DFT results

YInScN$_{3}$ (P3m1)
functional: GGA-PBEsol
bulk modulus: 185 GPa

LiRaSeF (R-3m)
functional: r²SCAN+rVV10
ρ: 5.60 g cm⁻³
ΔE vs. competing phases: 130 meV per atom
cohesion energy: 4.32 eV atom⁻¹

AcTe$_{2}$ (P4/nmm)
functional: LDA
ρ: 8.22 g cm⁻³
electronic DOS g(E$_{F}$): 0.19 per eV per atom

Ni$_{2}$Gd$_{3}$ (R$\bar{3}$)
functional: r²SCAN
bulk modulus: 60 GPa